* MnPt12Sn3 (P4/mmm): r2SCAN + spin-orbit coupling magnetic anisotropy constant 0.49 MJ/m³, magnetic anisotropy energy 0.78 meV per magnetic atom, magnetic anisotropy field 5.2 T, magnetic hardness parameter 3.34, bound on the energy product 11 kJ/m³, spin magnetisation 0.23 T
* (110)-oriented high-temperature La$_2$O$_6$W surface, top layer O, then 2 O, a half layer of W, La$_2$O, 2 O, O and LaO$_2$, from the bulk band edges: DFT-r2SCAN surface electron affinity 3.34 eV
* Bi$_2$Mg$_5$Pt$_2$ (Cmce): DFT-r2SCAN wavelength (dip in reflectance) 620 nm, reflectance (dip in reflectance) 63 %
* ML tin diselenide on a niobium disulfide electrode: r2SCAN+rVV10 unrelaxed work of separation 0.258 J/m², spacing 3.311 Å, work function of the contact 6.291 eV, change of vacuum level on adding the sheet -0.251 eV